Simulation summary

Crystal & Symmetry & Theory & Result \\
\hline
CaO4Sr & No. 5 & r²SCAN & cell volume 166.2 Å³; number of formula units Z 2 \\
MnZn5 & No. 38 & r²SCAN & cell volume (Z = 2) 169.3 Å³; volume per atom 14.11 Å³ \\
CPbSiSn & No. 25 & rev-vdW-DF2 & cell volume (4 atoms) 90.85 Å³ \\
Co6Sc12Si & No. 204 & r²SCAN & cell volume 704.5 Å³; number of formula units Z 2 \\
ordered Ir3Si0.5Ge0.5 & No. 121 & GGA-PBEsol & cell volume (16 atoms) 221.7 Å³ \\
CoCuRu2W4 & No. 38 & MACE-MPA-0 (machine-learned potential) & cell volume 228.9 Å³; number of formula units Z 2 \\
ordered Al0.5Ga0.5Sb & No. 115 & revPBE & cell volume 124.5 Å³; number of atoms in the cell 4 \\
GaSiTe & No. 166 & rev-vdW-DF2 & cell volume (hexagonal axes, Z = 6) 484.9 Å³; volume per atom 26.94 Å³ \\